First-principles data

NiCu7 (Fm-3m) by r²SCAN -> modulus of rigidity (G) 62.8 GPa, Young's modulus 168 GPa, Poisson coefficient 0.34, crystallographic density Dx 9.27 g/cm³, bulk modulus 172 GPa, universal elastic anisotropy (AU) 1.9
Ti3La4O12 (R-3, No. 148) by r2SCAN+rVV10 -> modulus of rigidity (G) 82 GPa, Young's modulus 212 GPa
IrHf6As2 (P-62m, No. 189) by r²SCAN -> modulus of rigidity (G) 81.1 GPa, Young's modulus 206 GPa, Poisson coefficient 0.27, crystallographic density Dx 13.5 g/cm³, bulk modulus 149 GPa, universal elastic anisotropy (AU) 0.20
CaSeO4 (Imma, No. 74) by r²SCAN -> modulus of rigidity (G) 23 GPa, Young's modulus 60 GPa